L10 VIr / DFT-PBEsol / cell volume: 26.91 Å³ / number of formula units Z: 1 / volume per atom: 13.46 Å³
vanadium monoselenide (P63/mmc, hexagonal) / PET-OMat-S (machine-learned potential) (remark: not the ground state) / cell volume (Z = 2): 71.74 Å³
KRhAs (P4/nmm) / rev-vdW-DF2 / cell volume: 164.6 Å³ / number of atoms in the cell: 6
lead zirconate (Amm2, orthorhombic) / DFT (r2SCAN) / cell volume: 146.8 Å³ / number of atoms in the cell: 10